Computed values

CsCuZnS2 (space group I-4m2, No. 119)
functional: r2SCAN+rVV10
volume of the conventional unit cell: 218.9 Å³
number of formula units Z: 2

Ag3VSe4 (space group P-43m, No. 215)
functional: SevenNet-l3i5 (machine-learned potential)
volume of the conventional unit cell (8 atoms): 246.7 Å³

NaCaRuGe2 (space group C2/m)
functional: DFT (r2SCAN)
volume of the conventional unit cell (Z = 4): 423.0 Å³
volume per atom: 21.15 Å³

ZrCr6Ge6 (space group P6/mmm, No. 191)
functional: DFT (r2SCAN)
volume of the conventional unit cell (Z = 1): 179.0 Å³